Compound & Space group & Method & d$_{min}$(In–first shell) [Å] & d$_{max}$ from In to its first coordination shell [Å] \\
\hline
ScInAl2N4 & C2/m & r2SCAN & 2.257 & 2.270 \\